First-principles data

Ba<sub>2</sub>CaO<sub>6</sub>Ru (I4/m) was studied in PBEsol (remark: not the ground state), where its aggregate shear-wave velocity V<sub>S</sub> equals 2.611 km/s and its θ<sub>D</sub>^el equals 360.9 K.